Task: estimate the HSE06 + spin-orbit coupling result for holes in Au2AsP2 (No. 12).
Answer: Seebeck coefficient at 300 K (doping 1e+18 per cm³) -35 μV/K, Seebeck coefficient at 300 K (doping 1e+19 per cm³) 66 μV/K, Seebeck coefficient at 300 K (doping 1e+20 per cm³) 76 μV/K and Seebeck coefficient at 300 K (doping 1e+21 per cm³) 26 μV/K

Q: What does r2SCAN + spin-orbit coupling give for holes in W2GaLiO8 (No. 13) (remark: The holes are so heavy that they may hop rather than move in bands, which the calculation assumes)?
A: The Seebeck coefficient at 300 K (doping 1e+18 per cm³) is 783 μV/K, the Seebeck coefficient at 300 K (doping 1e+19 per cm³) is 584 μV/K, the Seebeck coefficient at 300 K (doping 1e+20 per cm³) is 387 μV/K and the Seebeck coefficient at 300 K (doping 1e+21 per cm³) is 199 μV/K.

Task: estimate the HSE06 + spin-orbit coupling result for n-type carriers in Pt3PdSe8 (No. 166).
Answer: Seebeck coefficient at 300 K (doping 1e+18 per cm³) -102 μV/K, Seebeck coefficient at 300 K (doping 1e+19 per cm³) -158 μV/K, Seebeck coefficient at 300 K (doping 1e+20 per cm³) -81 μV/K and Seebeck coefficient at 300 K (doping 1e+21 per cm³) -23 μV/K

Task: estimate the r2SCAN + spin-orbit coupling result for n-type carriers in Ca5SrO6 (No. 12).
Answer: Seebeck coefficient at 300 K (doping 1e+18 per cm³) -528 μV/K, Seebeck coefficient at 300 K (doping 1e+19 per cm³) -331 μV/K, Seebeck coefficient at 300 K (doping 1e+20 per cm³) -150 μV/K and Seebeck coefficient at 300 K (doping 1e+21 per cm³) -41 μV/K

Q: What does r2SCAN + spin-orbit coupling give for holes in AgO (P21/c) (remark: The undoped crystal's own electrons and holes change the coefficient by 10 μV/K or more up to 10¹⁹ per cm³ at 300 K, up to 10²⁰ at 600 K and up to 10²¹ at 900 K, and the second set's often at heavier doping and lower temperature too. Those values, of which some even have their sign reversed, hang on the gap, and on giving electrons and holes the same relaxation time. r2SCAN usually makes a gap too narrow. HSE06 gives these bands a gap of 0.84 eV)?
A: The Seebeck coefficient at 300 K (doping 1e+18 per cm³) is -126 μV/K, the Seebeck coefficient at 300 K (doping 1e+19 per cm³) is 201 μV/K, the Seebeck coefficient at 300 K (doping 1e+20 per cm³) is 267 μV/K and the Seebeck coefficient at 300 K (doping 1e+21 per cm³) is 103 μV/K.

Task: estimate the HSE06 + spin-orbit coupling result for holes in CaRu2As2 (I4/mmm).
Answer: Seebeck coefficient at 300 K (doping 1e+18 per cm³) -1 μV/K, Seebeck coefficient at 300 K (doping 1e+19 per cm³) -1 μV/K, Seebeck coefficient at 300 K (doping 1e+20 per cm³) -1 μV/K and Seebeck coefficient at 300 K (doping 1e+21 per cm³) -1 μV/K

Task: estimate the r2SCAN + spin-orbit coupling result for n-type carriers in Nb2ZrZnO8 (No. 3).
Answer: Seebeck coefficient at 300 K (doping 1e+18 per cm³) -698 μV/K, Seebeck coefficient at 300 K (doping 1e+19 per cm³) -500 μV/K, Seebeck coefficient at 300 K (doping 1e+20 per cm³) -306 μV/K and Seebeck coefficient at 300 K (doping 1e+21 per cm³) -134 μV/K

Q: What does r2SCAN + spin-orbit coupling give for holes in Ca2LaAgSe4 (P2/m) (remark: The undoped crystal's own electrons and holes change the coefficient by 10 μV/K or more up to 10¹⁸ per cm³ at 900 K, and the second set's often at heavier doping and lower temperature too. Those values hang on the gap, and on giving electrons and holes the same relaxation time. r2SCAN usually makes a gap too narrow. HSE06 gives these bands a gap of 1.75 eV)?
A: The Seebeck coefficient at 300 K (doping 1e+18 per cm³) is 601 μV/K, the Seebeck coefficient at 300 K (doping 1e+19 per cm³) is 404 μV/K, the Seebeck coefficient at 300 K (doping 1e+20 per cm³) is 221 μV/K and the Seebeck coefficient at 300 K (doping 1e+21 per cm³) is 108 μV/K.

Q: What does r2SCAN + spin-orbit coupling give for n-type carriers in rubidium hydroxide (RbOH) (No. 36)?
A: The Seebeck coefficient at 300 K (doping 1e+18 per cm³) is -380 μV/K, the Seebeck coefficient at 300 K (doping 1e+19 per cm³) is -191 μV/K and the Seebeck coefficient at 300 K (doping 1e+20 per cm³) is -57 μV/K.

Q: What does r2SCAN + spin-orbit coupling give for holes in magnesium aluminium oxide (MgAl2O4) (No. 63)?
A: The Seebeck coefficient at 300 K (doping 1e+18 per cm³) is 676 μV/K, the Seebeck coefficient at 300 K (doping 1e+19 per cm³) is 479 μV/K, the Seebeck coefficient at 300 K (doping 1e+20 per cm³) is 286 μV/K and the Seebeck coefficient at 300 K (doping 1e+21 per cm³) is 123 μV/K.

Q: What does r2SCAN + spin-orbit coupling give for electrons in BaHfSi3O9 (P-6c2)?
A: The Seebeck coefficient at 300 K (doping 1e+18 per cm³) is -441 μV/K, the Seebeck coefficient at 300 K (doping 1e+19 per cm³) is -248 μV/K, the Seebeck coefficient at 300 K (doping 1e+20 per cm³) is -90 μV/K and the Seebeck coefficient at 300 K (doping 1e+21 per cm³) is -68 μV/K.

Q: What does r2SCAN + spin-orbit coupling give for n-type carriers in CaS3O10 (No. 14)?
A: The Seebeck coefficient at 300 K (doping 1e+18 per cm³) is -482 μV/K, the Seebeck coefficient at 300 K (doping 1e+19 per cm³) is -286 μV/K, the Seebeck coefficient at 300 K (doping 1e+20 per cm³) is -113 μV/K and the Seebeck coefficient at 300 K (doping 1e+21 per cm³) is 1 μV/K.

Task: estimate the HSE06 + spin-orbit coupling result for n-type carriers in K3Nb3O12B2 (No. 157).
Answer: Seebeck coefficient at 300 K (doping 1e+18 per cm³) -459 μV/K, Seebeck coefficient at 300 K (doping 1e+19 per cm³) -266 μV/K, Seebeck coefficient at 300 K (doping 1e+20 per cm³) -108 μV/K and Seebeck coefficient at 300 K (doping 1e+21 per cm³) -35 μV/K

Task: estimate the HSE06 + spin-orbit coupling result for n-type carriers in ordered CuIn0.5Al0.5Se0.5S1.5 (No. 1).
Answer: Seebeck coefficient at 300 K (doping 1e+18 per cm³) -289 μV/K, Seebeck coefficient at 300 K (doping 1e+19 per cm³) -118 μV/K and Seebeck coefficient at 300 K (doping 1e+20 per cm³) -32 μV/K

Task: estimate the HSE06 + spin-orbit coupling result for holes in Bi3InSe6 (R3m).
Answer: Seebeck coefficient at 300 K (doping 1e+18 per cm³) 340 μV/K, Seebeck coefficient at 300 K (doping 1e+19 per cm³) 165 μV/K and Seebeck coefficient at 300 K (doping 1e+20 per cm³) 58 μV/K